SrRh₁₂B₆ (R-3m, No. 166) | DFT-r2SCAN | atomic volume 12.7 Å³/atom
TaVGa (Imma) | PBEsol+DMFT | largest persistent d-electron local moment in the paramagnet 0.248 μB | maximum short-time (τ = 0) d-shell moment 1.865 μB | quasiparticle mass renormalization 1.167
Na3LiTi2O6 (C2/m) | DFT-r2SCAN | magnitude of the Ti quadrupole coupling constant 7.39 MHz | Ti NQR frequency ν_NQR (highest line) 1.58 MHz
Ba₂PtSe (R-3m, No. 166) | PET-OMat-S+D3(BJ) (machine-learned potential) | Voigt–Reuss–Hill shear modulus 19.48 GPa | VRH Young's modulus 50.23 GPa | elastic constant C11 63.95 GPa | elastic constant C12 22.46 GPa | elastic constant C13 31.70 GPa | elastic constant C33 57.92 GPa
foordite (tin niobate), Sb incorporated on the Sn sublattice, in the growth that favours it most | r2SCAN with HSE06 band edges (remark: further charges may be stable) | energy of formation for net charge +1 with the electron chemical potential at the VBM -1.56 eV
CaWO4 (I41/a), La on Ca's site | r2SCAN with HSE06 band edges (remark: further charges may be stable) | number of unpaired electrons per defect of charge +1 0.00 | number of unpaired electrons per defect of charge 0 1
BaSrO2 (R-3m) | DFT-r2SCAN | energy above the hull (EAH) 23 meV atom⁻¹ | cohesive energy (E_coh) 5.22 eV/atom | theoretical density 5.57 g/cm³
Ni(IO3)2·2H2O (Pbca) | r2SCAN+rVV10 | electron effective mass 0.66 m0
PbCu₂(SeO₃)₂Br₂ (Cmcm, No. 63) | r2SCAN+U | energy above the hull (EAH) 0.0 meV atom⁻¹ | theoretical density 5.35 g/cm³ | formation energy per atom including spin-orbit coupling -0.900 eV/atom
Nd₈V₇SiO₃₂ (I222, No. 23), (120) slab | the study of adsorption in HSE06+D4 (starting from r2SCAN's structures) | adsorption energy of hydrogen from HSE06 with the D4 dispersion correction -3.11 eV
Rb3TaH8 (C2/c) | DFT-r2SCAN | electric field gradient V_zz at Ta -38.4 ×10²¹ V/m² | η_Q(Ta) 0.04 | magnitude of the Ta quadrupole coupling constant 2943 MHz | Ta NQR frequency ν_NQR (highest line) 631 MHz
Sn₂IF₃ (C222₁, No. 20) | DFT-r2SCAN | largest electro-optic tensor element r_ij 2.96 pm/V | (n³r)_max 26.4 pm/V | max. EO figure of merit n³r/ε_r (ε_r parallel to the field) 0.65 pm/V
Mg₂GaPN₄ (Pmn2₁, No. 31), n-type conduction | r2SCAN+SOC | thermoelectric power at 300 K and a carrier density of 1e+18 cm⁻³ -353 uV/K | thermoelectric power at 300 K and a carrier density of 1e+19 cm⁻³ -168 uV/K | thermoelectric power at 300 K and a carrier density of 1e+20 cm⁻³ -48 uV/K
Y₂Ir₅GeB₂ (P4/mbm, No. 127) | DFT-r2SCAN | Y 4d PDOS at E_F (states/eV/Y atom) 0.16 | Ir 5d PDOS at E_F (states/eV/Ir atom) 0.27 | Ge 4s PDOS at E_F (states/eV/Ge atom) 0.090 | Ge 4p PDOS at E_F (states/eV/Ge atom) 0.12 | B 2p PDOS at E_F (states/eV/B atom) 0.079
HfRhSn (P-62m) | DFT-r2SCAN | real permittivity ε′ at 633 nm 17 | Im(ε) at 633 nm 20
Cs₂UO₂(P₂O₇) (Pmmn, No. 59), N incorporated on the O sublattice, site 2b at 0.25 0.75 0.09 | r2SCAN with HSE06 band edges | emission bandwidth at 300 K for hole capture by a center of charge -1 0.66 eV
ScPd₆In₅ (Cmmm, No. 65) | DFT-r2SCAN | ε_2 at 0.5 eV excluding the intraband (Drude) term 63 | ε_2 at 0.75 eV excluding the intraband (Drude) term 47 | ε_2 at 1 eV excluding the intraband (Drude) term 26 | ε_2 at 1.25 eV excluding the intraband (Drude) term 14 | ε_2 at 1.5 eV excluding the intraband (Drude) term 14 | ε_2 at 2 eV excluding the intraband (Drude) term 13
LaAgTi₂O₆ (R32, No. 155) | DFT-r2SCAN | net spin moment 0.00 Bohr magnetons per atom
YScZnAl (F-43m, No. 216) | DFT-r2SCAN (remark: metallic, and in good metals electrons carry most of the heat) | electronic thermal conductivity from the Wiedemann–Franz law at 300 K 26 W m⁻¹ K⁻¹ | bulk modulus divided by modulus of rigidity 1.55 | longitudinal sound velocity 5.50 km/s | transverse sound velocity 3.24 km/s | Debye sound velocity v_D 3.59 km/s | Debye temperature (Θ_D) 387 K | lower limit of lattice thermal conductivity 0.88 W m⁻¹ K⁻¹
HfCoSi (Pnma, No. 62) | DFT-r2SCAN | atomic volume 14.3 Å³/atom
Sr₂CoScAsO₃ (P4/nmm, No. 129) | DFT-r2SCAN | magnetization 0.054 T | electron spin polarisation at ε_F 35 %
SnAgIn (P4/nmm, No. 129) | N12 | DOS near E_F (about ±0.2 eV) 0.358 states/eV per atom
Sr₃Au₂Si₄ (C2/m, No. 12) | DFT-r2SCAN | single-crystal elastic constant C46 -5.4 GPa
La₃Ga (P6₃/mmc, No. 194) | DFT-r2SCAN | atomic volume 30.0 Å³/atom